First-principles data

[Stillinger-Weber (force field)] wurtzite ZnS (P63mc), -1% uniaxial strain along [0001]: lowest optical phonon frequency at Γ (imaginary shown as negative) = 89.93 cm^-1
[DFT (r2SCAN)] La2Ir2In (P4/mbm): density = 10.84 g cm⁻³, E_coh = 5.61 eV atom⁻¹, DOS at the Fermi level = 0.45 per eV per atom
[hybrid DFT (HSE06)] Ag2RaSe4Sn (I222, no. 23): theoretical minimum direct band gap = 1.29 eV
[DFT (r2SCAN)] KO6TaW (R3m, no. 160): average volume per atom = 13.3 Å^3/atom
[hybrid DFT (HSE06)] Pb4Rb4Sn5 (I4mm, no. 107): theoretical minimum direct band gap = 1.77 eV
[r²SCAN+rVV10] MoS4W (Cm, no. 8): density = 6.21 g cm⁻³, formation energy with respect to competing phases = 175 meV atom⁻¹, E_coh = 5.23 eV atom⁻¹, DOS at the Fermi level = 0.35 per eV per atom
[r²SCAN+U] BaMnO5Sr3 (Pmmn, no. 59): average volume per atom = 17.0 Å^3/atom
[r²SCAN+rVV10] Rb2SiF6 (rubidium silicofluoride) (Fm-3m, no. 225): density = 3.64 g cm⁻³, formation energy with respect to competing phases = -83 meV atom⁻¹, E_coh = 4.77 eV atom⁻¹ [measured: density 3.3383 g/cm³ (293 K)]
[DFT (LDA)] Ca3NSb (Pm-3m, no. 221), +1.6% uniaxial strain parallel to [001] (remark: doubtful: the gap is so narrow that the bands may be inverted): hole eff. mass (directional harmonic avg.) = 0.140 m_e
[DFT (r2SCAN)] Ge5Hf11O32 (P-4, no. 81): E_f = -3.18 eV atom⁻¹
[DFT (PBEsol)] Al6TaV (Cmmm, no. 65): mean nearest-neighbour (NN) distance of tantalum for a coordination number of 12 = 2.782 angstrom
[the learned potential PET-OMATPES, at its own relaxed structure and not DFT's] K4O14V5 (C2, no. 5): volume after relaxation with a machine learning potential = 16.79 Å^3/atom, MLFF-predicted E_form after MLFF relaxation = -2.483 eV atom⁻¹, MLIP energy above competing phases (MLIP-relaxed structures) = 36 meV atom⁻¹
[DFT (PBEsol)] 2H delafossite silver cobaltite (remark: doubtful: the gap is so narrow that the bands may be inverted): hole eff. mass (directional harmonic avg.) = 4.043 m_e
[DFT (PBEsol)] KTaO3 (potassium metatantalate) (Pm-3m, no. 221), +1.2% equibiaxial strain in (001): theoretical E_gap = 2.01 eV [measured: KTaO3 (Pm-3m): band gap 3.6 eV (n-type)]
[DFT (PBE)] BaSi3 (P63/mmc, no. 194): average volume per atom = 23.4 Å^3/atom
[DFT (r2SCAN)] Hg2NaO4Y (R-3m, no. 166): density = 6.99 g cm⁻³, E_coh = 3.73 eV atom⁻¹